KRbNa2ZrS3Se (Cm) was studied in DFT-r2SCAN (remark: doubtful: the cell and its end members may not have kept one structure), where its mixing energy relative to Rb2Na2ZrS3Se and K2Na2ZrS3Se in the P1 structure equals -1.298 meV/atom.